formula, space group, observed, theory, remark, result
La2ZnSe4, "Fd-3m, cubic", La2ZnSe4 (phase not stated): density 5.68 g/cm³ (calculated (crystallographic) density), r2SCAN+rVV10, -, E_hull 192 meV atom⁻¹; cohesive energy 4.72 eV/atom; mass density 5.22 g/cm3
Ca2VO4, "Pbam, orthorhombic", -, r2SCAN+U, -, E_hull 24 meV atom⁻¹; mass density 3.89 g/cm3
Tl3Cu2HgF9, "C2, monoclinic", -, r2SCAN+U, -, E_hull 16 meV atom⁻¹; mass density 8.00 g/cm3; SOC-corrected formation energy -1.821 eV/atom
NaCaAlF6, P21/c, -, r²SCAN, -, E_hull 6 meV atom⁻¹; cohesive energy 5.16 eV/atom; mass density 2.98 g/cm3
Cs2AgZn2F7, "I4/mmm, tetragonal", -, r²SCAN, -, E_hull 43 meV atom⁻¹; cohesive energy 3.59 eV/atom; mass density 5.48 g/cm3
Ru2O5, C2/m, -, r²SCAN, -, E_hull 91 meV atom⁻¹; cohesive energy 4.77 eV/atom; mass density 5.38 g/cm3
Li5CrCl8, "Cmmm, orthorhombic", -, r2SCAN+U, -, E_hull 0.0 meV atom⁻¹; mass density 2.31 g/cm3
K2Sc2ZrTe6, "C2/m, monoclinic", -, r2SCAN+rVV10, -, E_hull 10 meV atom⁻¹; cohesive energy 4.20 eV/atom; mass density 4.55 g/cm3; SOC-corrected formation energy -1.350 eV/atom
C20H20CoN2O8, "P-1, triclinic", -, r2SCAN+rVV10, -, E_hull 193 meV atom⁻¹; cohesive energy 5.03 eV/atom; mass density 1.78 g/cm3
NaBaAlF6, Pna21, -, r²SCAN, -, E_hull 2 meV atom⁻¹; cohesive energy 5.18 eV/atom; mass density 4.02 g/cm3
Tb4N2Te3, "Pnna, orthorhombic", -, r2SCAN+rVV10, 4f levels left out, E_hull 0.0 meV atom⁻¹; mass density 7.47 g/cm3; SOC-corrected formation energy -1.836 eV/atom
Tl2TiTe3O12, C2, -, r²SCAN, -, E_hull 0.0 meV atom⁻¹; cohesive energy 4.21 eV/atom; mass density 6.60 g/cm3; SOC-corrected formation energy -1.409 eV/atom
Rb2SnSb2Se6, P-3, -, r2SCAN+rVV10, -, E_hull 6 meV atom⁻¹; cohesive energy 3.17 eV/atom; mass density 4.76 g/cm3; SOC-corrected formation energy -0.715 eV/atom
RbTl2UCl6, "R3, rhombohedral", -, r2SCAN+U, -, E_hull 42 meV atom⁻¹; mass density 4.30 g/cm3
AuF2 (gold difluoride), "Immm, orthorhombic", -, r2SCAN+rVV10, -, E_hull 119 meV atom⁻¹; cohesive energy 2.79 eV/atom; mass density 8.42 g/cm3; SOC-corrected formation energy -0.925 eV/atom
Cs3V2Br9, P63/mmc, -, r2SCAN+U+rVV10, -, E_hull 0.0 meV atom⁻¹; mass density 4.44 g/cm3